Formula	Space group	System	Method	Remark	Result
half-Heusler SnPdHf	-	at 300 K	DFT-r2SCAN	-	median free path (heat carriers) 61 nm; median speed (heat carriers) 2.3 km/s; median lifetime (heat carriers) 19 ps
KPuBr5	C2/c	-	r2SCAN+rVV10	-	volume 35 Å³ per atom
AuMg₄Ge	P4/mmm	-	DFT-r2SCAN	-	nearest neighbours (Mg–Au) 2.76 Å; nearest neighbours (Mg–Ge) 2.77 Å
Th₂Tl₃NaSe₆	C2/m	-	r2SCAN+rVV10	-	theoretical band gap 1.7 eV
PtN₂S₂	C2/m	Va_Pt, in equilibrium with the phases into which the crystal would decompose	r2SCAN+rVV10 with HSE06 band edges	further charges may be stable	formation energy with Fermi level at valence band top (charge +2) 2.94 eV; formation energy with Fermi level at valence band top (charge +1) 2.02 eV; formation energy with Fermi level at valence band top (charge 0) 2.88 eV; formation energy with Fermi level at valence band top (charge -1) 4.86 eV; formation energy with Fermi level at valence band top (charge -2) 7.26 eV; formation energy with Fermi level at valence band top (charge -3) 10.34 eV
ordered Mg₀.₅Zn₀.₅SO₄	P2₁/c	-	DFT-r2SCAN	-	shear modulus 43.8 GPa; Young's modulus 110 GPa; Poisson ratio 0.26; density 3.41 g/cm³; hydrostatic bulk modulus 71.3 GPa; universal anisotropy index 0.43
BiMg₂Rb₂Sb	P4mm	-	r2SCAN+rVV10	-	energy above hull 1 meV/atom; cohesive energy 2.45 eV/atom; density 4.44 g/cm³; formation energy with spin-orbit coupling -0.663 eV/atom
RhNiCu3Al5	P4mm	+2% biaxial strain in the (100) plane	HSEsol	-	density of states within about 0.2 eV of the Fermi level 0.205 states/eV per atom; energy relative to the unstrained cell 3.376 meV/atom; mean in-plane stress, positive in tension 2.741 GPa
IrZnCl₆	C2	-	DFT-r2SCAN	-	mean field temperature 213 K; Curie Weiss temperature 213 K; magnon bandwidth 174 meV
TaP4S6Cl5	P-1	-	r2SCAN+rVV10	-	energy above hull 3 meV/atom; cohesive energy 3.72 eV/atom; density 2.83 g/cm³; formation energy with spin-orbit coupling -0.750 eV/atom
InRhLi₂	F-43m	-	DFT-r2SCAN	-	permittivity at 633 nm (ε1) -11; permittivity at 633 nm (ε2) 12
AgRb₅PoO₂	P4/mmm	-	r2SCAN+rVV10	-	quadrupole coupling size (O) 5.46 MHz; highest NQR line (O) 1.64 MHz